- Nd1 P1 Se4 (P-1): HSE (remark: 4f levels left out) computed E_gap 2.02 eV
- Al10 Mg1 O16 (R3m), 300 K: r²SCAN κL along a in a single 100 nm grain 15 W/m·K, lattice thermal conductivity along the b axis within a single 100 nm grain 15 W/m·K, intragrain lattice thermal conductivity along c for a grain size of 100 nm 9.7 W/m·K
- Br6 In1 Na5 (C2/m): r2SCAN+rVV10 average Bader volume per Na atom 9.8 Å3, average Bader volume per In atom 28.9 Å3, average Bader volume per Br atom 42.0 Å3
- Mn2 P12 W1 (C2/c): r²SCAN me* 0.76 m_0
- Cu2 O4 Pb1 (I41/a): HSE computed minimum direct band gap 0.53 eV
- Ac1 O6 Pd1 Ru1 (P-31c): r²SCAN valence-band hole effective mass within the ab plane 7.3 m_0, hole effective mass along c 33 m_0
- a-O0.5714In0.1429Ga0.1429Zn0.1429, substitutional Na impurity at the Zn site: HSE (remark: this method missed its lab check; a learned potential made the glass) σ of the vertical level E − EV over sites, q = 0 → -1 0.10 eV
- Ge1 Hf1 Sc3 Si7 (Pmm2): r²SCAN spectral reflectance R(λ) at 450 nm 48 %, spectral reflectance R(λ) at 550 nm 54 %, spectral reflectance R(λ) at 633 nm 56 %, spectral reflectance R(λ) at 650 nm 56 %